Calculated properties

DFT (r2SCAN) predicts that ZrPtGa₂ [Cmcm] has a total magnetic moment per formula unit of 0.00 μB.
DFT (r2SCAN) gives Ca2Mg2Hf3ZrO12 [P41] a magnetic moment of 0.00 μB per formula unit.
DFT (r2SCAN) gives W₂SbAs₃O₁₂ [Pm] a total spin moment per formula unit of 0.00 μB.
r²SCAN+U+rVV10 predicts that LaVF7 [C2/c] (remark: the magnetic order is undecided) has a magnetic moment of 1.00 μB/formula unit.
DFT (r2SCAN) gives Zn2Ni12CuAg [Cmmm] (remark: another spin order may be lower) a net magnetic moment of 6.39 μB per formula unit.
DFT (r2SCAN) predicts that CsB₂PO₆ [C2/c] has a magnetic moment per formula unit of 0.00 μB.
r²SCANh predicts that trirutile ZnTa₂O₆ has a total magnetic moment per formula unit of 0.00 μB.
HSEsol gives YWN₃ [Pna2₁] a net moment of 0.00 μB/formula unit.